Compound & Space group & System & Functional & Remark & Enthalpy of formation [eV per atom] \\
\hline
InAl4P2As3 & Imm2 & - & MS2 & doubtful: it includes the strain energy of another functional's geometry & -0.56 \\
VMoS4F & C2/m & - & r²SCAN+rVV10 & - & -1.28 \\
Mg2PdAl & P63/mmc & - & r²SCAN+D3(BJ)-ATM & doubtful: it includes the strain energy of another functional's geometry & -0.50 \\
Ag2PdO2 & Immm & - & DFT-r2SCAN & - & -0.32 \\
BaB2Se6 & Cmce & - & DFT-r2SCAN & - & -0.70 \\
TiTaAlC & P-6m2 & - & DFT-r2SCAN & - & -0.73 \\
Fe6Ge2P & P-62m & - & DFT-r2SCAN & - & -0.11 \\
C12H16Br2CuN4O4 & P21/c & - & r²SCAN+rVV10 & - & -0.36 \\
Cs7Fe2O8 & P21/c & - & r²SCAN+U & - & -1.52 \\
Ba2SbCl & Pnma & - & r²SCAN+rVV10 & - & -1.98 \\
Rb3MnCl5 & I4/mcm & - & r²SCAN+U+rVV10 & - & -2.05 \\
TaCo2P2 & P-3m1 & - & MACE-MPA-0 (machine-learned potential) & - & -0.63 \\
ordered Zr0.75Ti0.25Sb0.5As0.5 & P3m1 & - & DFT-r2SCAN & - & -1.06 \\
Rh13Ir3 & Amm2 & - & DFT-r2SCAN & - & 0.04 \\
Mo2IrRh & P4/mmm & - & BEEF-vdW & - & -0.24 \\
Rb2SrNpO4 & P2/m & - & DFT-r2SCAN & - & -2.66 \\
ordered Hg0.5Zn0.5S0.5Se0.5 & P63mc & - & DFT-PBEsol & - & -0.43 \\
Pu2C2Cl & C2/c & - & DFT-r2SCAN & - & -0.98 \\
Li2Ba2AgAsTe2 & P3m1 & - & r²SCAN+rVV10 & - & -1.27 \\
Ba3In2(AsO4)4 & P21/c & - & DFT-r2SCAN & - & -2.10 \\
ordered Mg0.5Zn0.5O & Pbam & - & DFT-r2SCAN & - & -2.23 \\
ZrCoNiZn & F222 & - & DFT-HSE06 & doubtful: it includes the strain energy of another functional's geometry & -0.21 \\
Ti2TaVC2 & Cm & - & r²SCAN+SOC & - & -0.65 \\
ScNi2In & P63/mmc & - & DFT-r2SCAN & - & -0.43 \\
TaIr & Cmcm & - & r²SCAN+rVV10 & doubtful: it includes the strain energy of another functional's geometry & -0.65 \\
NbMo4SSe9 & Cm & sheet, 1 layer & HSE06+D3(BJ) & doubtful: it includes the strain energy of another functional's geometry & -0.64 \\
Na2ZrF6 & P-62m & - & r²SCAN+D3(BJ)-ATM & - & -3.65 \\
Nb4AlC2Sb & P-6m2 & - & DFT-r2SCAN & - & -0.50 \\
AgHgInTe3 & Cc & - & TM & doubtful: it includes the strain energy of another functional's geometry & -0.12 \\
NbRuSi & Pnma & - & PET-OMat-S (machine-learned potential) & - & -0.67 \\
ScInN & R-3m & - & DFT-PBEsol & - & -0.98 \\
Na4PrEr3S8 & R-3m & - & DFT-r2SCAN & - & -2.12 \\